Simulation summary

crystal & symmetry & functional & HSE06 hole complexity factor & mh* in the lightest direction (HSE06) [mₑ] & largest eigenvalue of the HSE06 hole effective mass tensor [mₑ] & smallest HSE06-calculated vertical energy distance from the hole band to the next band near the VB edge [eV] & assured Nv*K* for holes (HSE06) & assured HSE06 hole DOS effective mass [mₑ] \\
\hline
wurtzite-stannite Cu2MgSiS4 & - & HSE06 & 1.4 & 0.55 & 3.26 & 0.10 & 1.4 & 1.43 \\
BeGeP2 & Pmc21, no. 26 & HSE06 & 1.2 & 0.24 & 0.74 & 0.06 & 1.2 & 0.47 \\